Q: What does r²SCAN give for Rh3Zn (space group I4/mmm, #139)?
A: The energy above the hull (EAH) is 16 meV atom⁻¹, the cohesive energy Ec is 4.65 eV per atom, the electronic DOS g(EF) is 0.65 per eV per atom, the bare electronic specific heat coefficient γ is 6.12 mJ/(mol K²) and the mass density is 11.43 g cm⁻³.

Q: What does r²SCAN give for InRuO4 (space group P21/c, #14)?
A: The isochoric molar heat capacity at 50 K is 15.0 J/(mol K), the isochoric molar heat capacity at 100 K is 44.4 J/(mol K), the isochoric molar heat capacity at 200 K is 88.8 J/(mol K), the isochoric molar heat capacity at 298 K is 113.4 J/(mol K), the isochoric molar heat capacity at 600 K is 138.6 J/(mol K) and the isochoric molar heat capacity at 1000 K is 145.2 J/(mol K).